the Nb-Mo-In compound NbMo2In9 (Fmmm) was studied in LDA (VWN), where its calculated E_gap equals 0.00 eV. Within LDA, the Ag-Cu-In compound Ag2CuIn2 (C2/m) (+1.5% biaxial strain parallel to (010)) is found to have a calculated E_gap of 0.00 eV. Within M05, Hg5ZnSe2Te4 (P3m1) is found to have a calculated E_gap of 0.97 eV. Within HSE06, Al5As3Se3 (Pmm2) is found to have a calculated E_gap of 2.07 eV. Within evGW0@PBEsol, zinc-blende BP (F-43m) (-1.2% biaxial strain in the (111) plane) is found to have a calculated E_gap of 1.95 eV. Measurements on unstrained BP (adamantine, F-43m) find a band gap of 2.0 eV (300 K). the magnesium cadmium telluride Mg2Cd5Te7 (R3m) was studied in r2SCANh, where its calculated E_gap equals 2.01 eV. Na3Li3Zn2NiO6 (P31m) was studied in PBEsol, where its calculated E_gap equals 0.00 eV. the ruthenium titanium tantalum oxide RuTiTaO6 (P42nm) (-1.5% biaxial strain in (001), no Poisson relaxation) was studied in HSE06, where its calculated E_gap equals 1.64 eV.